r2SCAN+U predicts that Ti2OsO6 in P21/c has an energy relative to competing phases of 19 meV/atom.